Simulation summary

formula & space group & method & ε$_{1}$ at 633 nm & imaginary part of the relative permittivity at 633 nm \\
\hline
Ag$_{3}$AuZn & C2/m & r2SCAN & -19 & 4.3 \\
Y5Rh2Te & I4/mcm & r2SCAN & 0.74 & 16 \\
Ti5Ga2Al & I4/mmm & r2SCAN & -0.57 & 18 \\
TiTa$_{5}$Ru$_{6}$ & Immm & r2SCAN & 8.7 & 27 \\
BaCuP & P6$_{3}$/mmc & r2SCAN & 13 & 12 \\
pyrochlore iridate Eu$_{2}$Ir$_{2}$O$_{7}$ & - & r2SCAN & 2.0 & 0.15 \\
Y$_{3}$Rh$_{4}$In & R$\bar{3}$m & r2SCAN & -2.9 & 11 \\
LaRh$_{2}$Ir & R$\bar{3}$m & r2SCAN & -8.6 & 28 \\